DFT results

r²SCAN predicts that hexagonal Ba(NO2)2·H2O (No. 170) has a distance to the next valence band of 0.00 eV. r²SCAN predicts that orthorhombic potassium metaplumbate (No. 62) (T/K = 300) has a frequency below which heat is carried in 100 nm grains (50%) of 51 cm-1 and a frequency below which heat is carried in 100 nm grains (90%) of 346 cm-1. HSE06+D3 gives a sheet of Al2S2Se (C2/m) (4 layers) a cleavage energy of 0.2 J/m2. r2SCAN+rVV10 predicts that triclinic C17H16ClN2O2P (No. 2) has an electrons per atom (filled shells, O 2p) of 5.0, a band centre from the valence band top (filled shells, O 2p) of -2.60 eV, an electrons per atom (filled shells, N 2p) of 3.7, a band centre from the valence band top (filled shells, N 2p) of -5.93 eV, an electrons per atom (filled shells, Cl 3p) of 5.0 and a band centre from the valence band top (filled shells, Cl 3p) of -3.53 eV. r²SCAN gives tetragonal Ni6GeS2 (No. 107) an energy of formation of -0.3 eV/atom. r²SCAN gives cubic MgGa12 (No. 204) a mean Bader basin volume (Mg) of 5.8 Å³ and a mean Bader basin volume (Ga) of 19.2 Å³. r²SCAN gives La2AlSn (P21/m) a field gradient Vzz (Al) of -1.87 ×10²¹ V/m², a field gradient's asymmetry (Al) of 0.86, a quadrupole coupling size (Al) of 6.64 MHz, a highest NQR line (Al) of 1.80 MHz, a field gradient Vzz (Sn) of -6.38 ×10²¹ V/m² and a field gradient's asymmetry (Sn) of 0.96. r²SCAN predicts that LiAg3Ir2O6 (C2/m) has a log moment slope with log volume of -0.13 and a hydrostatic bulk modulus of 99.1 GPa. r²SCAN predicts that the titanium trialuminide/aluminum nitride (000-1) contact has an interface energy of 1.78 J/m². r²SCAN gives tetragonal BaPb2IF5 (No. 129) a mean Bader basin volume (Ba) of 23.1 Å³, a mean Bader basin volume (Pb) of 22.8 Å³, a mean Bader basin volume (I) of 45.6 Å³ and a mean Bader basin volume (F) of 13.8 Å³. HSE06 predicts that an Yb(Si) center in glassy SiN (atomic ratio Si:N = 42.9:57.1) (remark: this method failed its lab check in oxides; a learned potential made the glass) has a standard deviation over sites of the transition level above valence band (0/-1) of 0.36 eV and a standard deviation over sites of the transition level above valence band (-1/-2) of 0.46 eV. r2SCAN+rVV10 gives a rhombohedral Ba3As2O8 (0001)/tetragonal BaHfN2 (001) junction a work of separation of 0.61 J/m², a shortest distance across of 2.85 Å and an interface dipole of -0.53 eV. GGA-PBEsol gives tetragonal NaTaN2 (No. 122) a mean electronic relative permittivity of 5.627, a long-wavelength refractive index (mean over directions) of 2.372 and a birefringence (extraordinary less ordinary index) of 0.187. HSEsol predicts that the (10-10) surface plane of trigonal GaAl2P3 (No. 157) (11.6 Å slab) has a computed band gap of 2.4 eV. HSE06+SOC gives holes in SiP2O7 (P63/m) a Seebeck coefficient at 900 K (doping 1e+18 per cm³) of 831 μV/K, a Seebeck coefficient at 900 K (doping 1e+19 per cm³) of 633 μV/K, a Seebeck coefficient at 900 K (doping 1e+20 per cm³) of 435 μV/K and a Seebeck coefficient at 900 K (doping 1e+21 per cm³) of 237 μV/K. r²SCAN gives tetragonal LuNi2Ge2 (No. 139) a plasma energy of 5.0 eV, a root mean square Fermi speed of 0.51 ×10⁶ m/s, a states of both spins at Fermi level of 0.58 per eV per atom, an electron phonon coupling lambda of 0.47, a transport electron phonon coupling of 0.52 and a phonon energy below which half of the transport coupling lies of 10 meV. r2SCAN+rVV10 gives the (01-18) surface plane of rhombohedral ordered Cd0.5Zn0.5Te (No. 160) (terminated by CdZnTe over Te, from the bulk band edges) a surface ionization energy of 5.3 eV. r²SCAN predicts that the (10-2) surface plane of monoclinic InTa3O9 (No. 11) has a surface energy of 0.8 J/m2. WC gives orthorhombic TiTa2W3 (No. 38) a density of states within about 0.2 eV of the Fermi level of 0.956 states/eV per atom. r²SCAN predicts that orthorhombic Mg14VGa (No. 38) has a computed band gap of 0.0 eV. r²SCAN gives Si/Ta site exchange in hexagonal Ba3Ta6Si4O26 (No. 189) (charge: 0) an energy to exchange two nearby atoms of 3.38 eV. r2SCAN+rVV10 predicts that monoclinic K3Sc2HfTe6 (No. 12) has a field gradient Vzz (Sc) of -0.70 ×10²¹ V/m², a field gradient's asymmetry (Sc) of 0.02, a quadrupole coupling size (Sc) of 3.72 MHz, a highest NQR line (Sc) of 0.797 MHz, a field gradient Vzz (Hf) of -3.40 ×10²¹ V/m² and a field gradient's asymmetry (Hf) of 0.04. r²SCAN predicts that monoclinic KCr3S5 (No. 12) (T/K = 600) has a median free path (heat carriers) of 10 nm, a median speed (heat carriers) of 2.7 km/s and a median lifetime (heat carriers) of 3.8 ps. r²SCAN predicts that rhombohedral Hf8C4N (No. 166) has a bulk modulus of 180 GPa. r2SCAN+rVV10 predicts that tetragonal ordered Sr0.8Ca0.2Te (No. 139) (T/K = 600) has a lattice thermal conductivity of 3.4 W/(m K), an isotopically pure lattice thermal conductivity of 3.5 W/(m K), a lattice thermal conductivity in 100 nm grains of 2.6 W/(m K), a lattice thermal diffusivity of 3.0 mm²/s, an isochoric heat capacity of 1.14 MJ/(m³ K) and a heat capacity weighted anharmonic linewidth percent of frequency of 3.5. HSE06 predicts that the H(i)–C(O) pair in c-diindium trioxide has a metastable transition level above valence band (+2/+1) of 2.12 eV, a metastable transition level below conduction band (+2/+1) of 0.49 eV, a metastable transition level above valence band (0/-1) of 2.22 eV and a metastable transition level below conduction band (0/-1) of 0.38 eV. r2SCAN+rVV10 with HSE06 band edges predicts that the zinc-blende boron nitride (100)/PbFCl-type lanthanum fluorosulfide (001) interface has a valence offset (film less substrate) of 0.67 eV and a conduction offset (film less substrate) of 4.11 eV. r²SCAN gives orthorhombic LaPd2Cu3 (No. 65) a colour CIELAB (L*) of 82, a colour CIELAB (a*) of -1, a colour CIELAB (b*) of 4 and a colour CIELAB (C*) of 4. r2SCAN+rVV10 predicts that vanadium (110)/zirconia (111) (baddeleyite structure) has a spacing of 1.33 Å. r2SCAN+rVV10 gives C17H14F3N3O2S (P-1) a mean Bader charge (C) of 0.17 e, a mean Bader charge (H) of 0.13 e, a mean Bader charge (O) of -1.40 e, a mean Bader charge (N) of -1.02 e, a mean Bader charge (S) of 3.24 e and a mean Bader charge (F) of -0.68 e. r²SCAN gives NiRh2Ir8 (C2/m) a shear modulus of 198 GPa, a Young's modulus of 498 GPa, a Poisson ratio of 0.26, a density of 19.7 g/cm³, a hydrostatic bulk modulus of 342 GPa and a universal anisotropy index of 0.24. r2SCAN+U gives trigonal CdMnTeO6 (No. 163) an energy above hull of 0.0 meV/atom, a density of 6.05 g/cm³ and a formation energy with spin-orbit coupling of -1.521 eV/atom.